## NbRh2 (Pnma)
PBE results
total spin moment: 0.00 μB per formula unit

## orthorhombic rubidium magnesium vanadium oxide (RbMgVO₄) (Pnma)
r²SCAN results
total magnetic moment: 0.00 μB/formula unit

## CaBN (Cmcm)
r²SCAN results
net magnetic moment: 0.00 μB/formula unit

## trigonal vanadium(II) bromide (P3̄m1)
PBE+D3(BJ) results
remark: not the ground state
magnetic moment: 3.0 μB/formula unit

## orthorhombic chromium arsenide
HSEsol results
remark: in its own antiferromagnetic order
net moment: 0.00 μB/formula unit

## rhombohedral bismuth ruthenium scandium oxide (Bi₂RuScO₆) (R3)
WC results
remark: another spin order may be lower
net magnetic moment: 0.97 μB per formula unit

## monoclinic V₂Ta₄Si₃C₃ (C2/c)
r²SCAN results
total magnetic moment per formula unit: 0.00 μB

## MnCo2 (Fd-3m)
r²SCAN results
net magnetic moment: 7.39 μB/formula unit